First-principles data

Q: What does PET-OMat-S (machine-learned potential) give for MgYPd (No. 62)?
A: The elastic-constant Debye temperature TD is 207.3 K.